According to PET-OMAD-S (machine-learned potential), VWCN (Pmn21) has a frequency of the lowest Γ-point optical mode (negative values denote imaginary frequencies) of 170.6 cm^-1.
According to HSE06, trigonal Cs₃Ca₂PbF₉ (cesium calcium lead fluoride) (P3̄m1) has a calculated smallest valence-to-conduction band separation at the same k-point of 6.73 eV, a calculated band gap in the presence of spin-orbit coupling of 5.84 eV and a calculated minimum direct band gap with spin-orbit coupling of 5.92 eV.
According to r²SCAN+rVV10, monoclinic intermetallic Ca₃MgNi₂ (C2/m) (remark: elastically unstable) has a stiffness coefficient c44 of 19.2 GPa, a stiffness coefficient c55 of 11.8 GPa, a stiffness coefficient c66 of 4.5 GPa, a stiffness coefficient c15 of -4.2 GPa, a stiffness coefficient c25 of -6.4 GPa and a stiffness coefficient c35 of -5.8 GPa.
At the r²SCAN+rVV10 with HSE06 band edges level, Pn3̄m Cu₂O(110) covered by F4̄3m CdSe(110) shows a valence-band offset (CdSe minus Cu₂O) of -0.378 eV and a conduction-band offset (CdSe minus Cu₂O) of -0.940 eV.